Calculated properties

* Y₃RhIr₂In₂Sn (space group No. 38): r2SCAN partial DOS of Sn 5p states at E_F per eV and Sn atom 0.57